Simulation summary

spin-polarised G₀W₀@HSE06 (with r2SCAN+U's spin-orbit coupling added) gives Cu3CdMnSbO6 (C2) (start: HSE06) a band gap by G0W0 from HSE06 with spin-orbit coupling of 2.38 eV, a splitting of the conduction edge between the spins by G0W0 from HSE06 with spin-orbit coupling of 0.00 eV and a margin from the conduction edge up to the lowest empty d level by G0W0 from HSE06 with spin-orbit coupling of 3.78 eV.